Computed values

HSE run on wurtz-stannite Cu2CdSiS4, under an applied pressure of 7.5 GPa finished: longest Cd–neighbour distance in the first coordination sphere = 2.498 Å, ΔV/V = -8.018 %